compound  space group  case  functional  remark  result  measured
hexagonal YGa2(11-20) deposited on monoclinic Gd3BiO3(20-1)  -  -  r²SCAN+rVV10  -  d_min (film–substrate) 2.62 Å; interfacial dipole -0.07 eV  -
CuCaBaF7  P21/c  -  r²SCAN  -  enthalpy of formation -3.23 eV/atom  -
Fe2BaCl8  C2/c  -  r²SCAN+U+rVV10  -  effective mass of electrons along the crystallographic b axis 46 m0  -
AlFeU  Amm2  -  r²SCAN  -  magnetisation μ0M 0.22 T; spin polarisation P(EF) 43 %  -
MoMnBO4  Pnma  -  r²SCAN+U  -  highest magnetic moment on any atom 4.17 Bohr magnetons; magnetisation μ0M 0.32 T; min(E_non-FM) − EFM -67 meV per magnetic atom  -
ordered Hf0.5Zr0.5O2  Pc  Si–vacancy defect pair (Si_Hf–V_Hf), an ordered alloy  r²SCAN  the host may rearrange around Si_Hf–v_Hf(-1); the host may rearrange around v_Hf(-1); v_Hf can rearrange into a lower defect  pair binding energy (Si_Hf (q = 0) + V_Hf (q = -1) → (Si_Hf–V_Hf) (q = -1), positive if bound) 1.10 eV  -
IrLaGeP  P4/nmm  -  r²SCAN  -  density of states at the Fermi energy including spin-orbit interaction 0.34 per eV per atom  -
tetragonal GeO2(100) deposited on orthorhombic AlO2H(100)  -  -  r²SCAN+rVV10  -  work of separation W_sep 2.02 J/m^2; d_min (film–substrate) 1.97 Å; interfacial dipole 1.47 eV  -
tetragonal Pb2ZrTiO6(100) [perovskite (110)] deposited on tetragonal TmOI(001)  -  -  r²SCAN+rVV10  -  d_min (film–substrate) 3.26 Å  -
TaIn2Cl6  I4/mmm  -  r²SCAN+rVV10  -  calculated lowest direct bandgap 0.43 eV; calculated Eg (with SOC) 0.14 eV  -
Y2NdK3Se6  C2/m  -  r²SCAN+rVV10  -  conduction-band effective mass 0.54 m0  -
MgCd7Te8  F-43m  -  GW (G0W0 from r²SCAN)  -  Z factor at the valence band edge 0.78; quasiparticle residue at the bottom of the conduction band 0.80; calculated Eg (with SOC) 1.73 eV  -
Th  Im-3m  -  r²SCAN  -  intensity reflection coefficient at 450 nm 74 %; intensity reflection coefficient at 550 nm 76 %; intensity reflection coefficient at 633 nm 74 %; intensity reflection coefficient at 650 nm 76 %  -
Cd3TeO5  P21/c  -  r²SCAN+rVV10  -  magnetic moment per atom 0.00 μB/atom  -
PdMn  P4/mmm  +2% biaxial strain in the (001) plane  r²SCAN  not the ground state; doubtful: it relaxed to a cell whose proportions differ from the given one's by over 8%  density of states within about 0.2 eV of the Fermi energy 0.485 states/eV per atom; mean Fermi velocity ⟨vF⟩ 6.381 10⁵ m/s; DOS spin polarization near EF -38.98 %; largest single-site spin moment (m_max) 4.150 Bohr magnetons; E(ε) − E(0) 3.677 meV per atom; ⟨σ∥⟩ (tension positive) 0.299 GPa  unstrained PdMn (CuAuI type, P4/mmm): ordered moment 4.4 μB (for Mn, 298 K, neutron diffraction)
orthorhombic Ca2GeO4(100) deposited on trigonal SrMg2As2(10-11)  -  -  r²SCAN+rVV10 with HSE06 band edges  -  valence band offset (Ca2GeO4 relative to SrMg2As2) -3.54 eV; conduction band offset (Ca2GeO4 relative to SrMg2As2) 0.06 eV  -
BiSnInCa  Pmmm  -  r²SCAN+rVV10  -  average atomic basin volume of calcium from Bader analysis 14.8 Å³; average atomic basin volume of indium from Bader analysis 28.0 Å³; average atomic basin volume of tin from Bader analysis 31.8 Å³; average atomic basin volume of bismuth from Bader analysis 35.5 Å³  -
Pd3CoO6  Cmmm  -  r²SCAN+U  -  calculated band-gap energy 0.47 eV  -
C10H9CuN3O6PV  P-1  -  r²SCAN+rVV10  -  Cu local moment 0.67 Bohr magnetons  -
LiBC  P63/mmc  -  r²SCAN  -  E_above_hull 0.0 meV per atom; cohesive energy (E_coh) 5.58 eV/atom; mass per unit volume 2.17 g/cm^3  -
Pu2PaCs3Te6  C2/m  -  r²SCAN+rVV10  -  Pu 5f PDOS per atom integrated over occupied states 5.5; centre of gravity of the occupied Pu 5f states with respect to the Fermi energy -0.89 eV; Te 5s PDOS per atom integrated over occupied states 1.7; centre of gravity of the occupied Te 5s states with respect to the Fermi energy -11.39 eV; Te 5p PDOS per atom integrated over occupied states 4.6; centre of gravity of the occupied Te 5p states with respect to the Fermi energy -2.88 eV  -
ScHfC2N5  P1  -  r²SCAN+rVV10  -  calculated band-gap energy 2.59 eV  -
In6ZrHf5  Immm  -  r²SCAN  -  density of states at the Fermi energy including spin-orbit interaction 0.59 per eV per atom  -
CuAu-I ordered In0.5Ga0.5As  -  Si–H defect pair (Si_In–H_i), an ordered alloy  HSE06  -  pair binding energy (Si_In (q = +1) + H_i (q = +1) → (Si_In–H_i) (q = +2), positive if bound) -0.17 eV; pair binding energy (Si_In (q = +1) + H_i (q = +1) + 2 e⁻ → (Si_In–H_i) (q = 0), positive if bound) 0.44 eV  -